Task: estimate the DFT (PBEsol) result for Na₂InSn intermetallic (space group Pmmm) (wavelength: 633, thickness: 10).
Answer: C* 16, solar absorptance of a flat surface 21 %, visible light transmission (VLT) at 10 nm film thickness 45 %, width of the photon-energy range with indefinite permittivity 0.53 eV and reflectance difference between polarizations at 633 nm 69 points

Task: estimate the DFT (PBEsol) result for Mg2HgGa (space group Fm-3m) (wavelength: 800, thickness: 10).
Answer: C* 19, solar absorptance of a flat surface 13 %, visible light transmission (VLT) at 10 nm film thickness 45 %, width of the photon-energy range with indefinite permittivity 0.00 eV and reflectance difference between polarizations at 800 nm 0 points

Q: What does DFT (PBE) give for Sr₃Pt intermetallic (space group I4/mcm) (wavelength: 633, thickness: 10)?
A: The C* is 9, the solar absorptance of a flat surface is 48 %, the visible light transmittance of a 10 nm thick film is 43 % and the width of the photon-energy range with indefinite permittivity is 0.00 eV.

Q: What does r2SCAN meta-GGA give for CaTl2 (space group P63/mmc) (wavelength: 633, thickness: 10)?
A: The C* is 1, the solar absorptance of a flat surface is 38 %, the visible light transmission (VLT) at 10 nm film thickness is 14 %, the width of the photon-energy range with indefinite permittivity is 0.00 eV and the reflectance difference between polarizations at 633 nm is 6 points.

Task: estimate the DFT (PBEsol) result for iridium aluminum germanide (IrAl₂Ge₃) (space group I4cm) (wavelength: 300, thickness: 10).
Answer: C* 1, solar absorptance of a flat surface 35 %, visible light transmission (VLT) at 10 nm film thickness 14 %, width of the photon-energy range with indefinite permittivity 0.00 eV and reflectance difference between polarizations at 300 nm 10 points

Q: What does r²SCAN+rVV10 give for HfNb2Te2 (space group P4/mmm) (wavelength: 633, thickness: 10)?
A: The C* is 1, the solar absorptance of a flat surface is 51 %, the visible light transmission (VLT) at 10 nm film thickness is 30 %, the width of the photon-energy range with indefinite permittivity is 0.19 eV and the reflectance difference between polarizations at 633 nm is 3 points.

Task: estimate the DFT (PBEsol) result for YRuSn₂ intermetallic (space group Cmcm) (wavelength: 633, thickness: 10).
Answer: C* 4, solar absorptance of a flat surface 48 %, visible light transmission (VLT) at 10 nm film thickness 21 %, width of the photon-energy range with indefinite permittivity 0.00 eV, reflectance difference between polarizations at 633 nm 7 points and volume-normalized absorption cross-section of a small spherical particle in water, averaged over λ = 400–700 nm 12.4 μm² per μm³

Task: estimate the r2SCAN meta-GGA result for osmium iridium beryllium boride (OsIrBeB₂) (space group P4/nmm) (wavelength: 633, thickness: 10).
Answer: C* 4, solar absorptance of a flat surface 48 %, visible light transmission (VLT) at 10 nm film thickness 33 %, width of the photon-energy range with indefinite permittivity 0.49 eV and reflectance difference between polarizations at 633 nm 15 points

Q: What does DFT (PBE) give for strontium platinum germanide (SrPt₂Ge₂) (space group I4/mmm) (wavelength: 633, thickness: 10)?
A: The C* is 12, the solar absorptance of a flat surface is 42 %, the visible light transmission (VLT) at 10 nm film thickness is 44 %, the width of the photon-energy range with indefinite permittivity is 0.00 eV and the reflectance difference between polarizations at 633 nm is 8 points.

Q: What does DFT (PBEsol) give for CaMoB4 (space group P6/mmm) (wavelength: 800, thickness: 10)?
A: The C* is 4, the solar absorptance of a flat surface is 45 %, the visible light transmission (VLT) at 10 nm film thickness is 33 %, the width of the photon-energy range with indefinite permittivity is 0.00 eV and the reflectance difference between polarizations at 800 nm is 7 points.

Task: estimate the DFT (PBEsol) result for strontium nickel copper germanide (SrNiCuGe) (space group R3m) (wavelength: 633, thickness: 10).
Answer: C* 10, solar absorptance of a flat surface 42 %, visible light transmittance of a 10 nm thick film 46 % and width of the photon-energy range with indefinite permittivity 0.35 eV

Task: estimate the DFT (PBE) result for platinum indium telluride (Pt₂In₆Te) (space group I4/mmm) (wavelength: 800, thickness: 10).
Answer: C* 3, solar absorptance of a flat surface 32 %, visible light transmittance of a 10 nm thick film 23 % and width of the photon-energy range with indefinite permittivity 0.00 eV

Q: What does r²SCAN+rVV10 give for ThSiS (space group I4/mmm) (wavelength: 633, thickness: 10)?
A: The C* is 1, the solar absorptance of a flat surface is 53 %, the visible light transmission (VLT) at 10 nm film thickness is 39 %, the width of the photon-energy range with indefinite permittivity is 0.81 eV and the reflectance difference between polarizations at 633 nm is 6 points.

Task: estimate the DFT (PBE) result for BaSrAl4 (space group F-43m) (wavelength: 633, thickness: 10).
Answer: C* 6, solar absorptance of a flat surface 34 %, visible light transmission (VLT) at 10 nm film thickness 22 %, width of the photon-energy range with indefinite permittivity 0.00 eV and reflectance difference between polarizations at 633 nm 0 points

Task: estimate the r2SCAN meta-GGA result for AcBiI (space group Cmcm) (wavelength: 633, thickness: 10).
Answer: C* 6, solar absorptance of a flat surface 63 %, visible light transmission (VLT) at 10 nm film thickness 65 %, width of the photon-energy range with indefinite permittivity 1.09 eV and reflectance difference between polarizations at 633 nm 16 points

Q: What does DFT (PBE) give for SrPd (space group Pm-3m) (wavelength: 633, thickness: 10)?
A: The C* is 12, the solar absorptance of a flat surface is 41 %, the visible light transmittance of a 10 nm thick film is 39 % and the width of the photon-energy range with indefinite permittivity is 0.00 eV.